{"compound": "cubic Cr₂V", "space_group": "Fd3̄m", "method": "r2SCAN", "a [angstrom]": 6.665, "ρ_calc [g/cm^3]": 6.952, "average nearest-neighbor distance [angstrom]": 2.492}